Calculated properties

compound & symmetry & method & unit-cell volume [Å³] & number of atoms in the cell \\
\hline
Sr3CaTi4O12 & Pm & HSE06 & 234.2 & 20 \\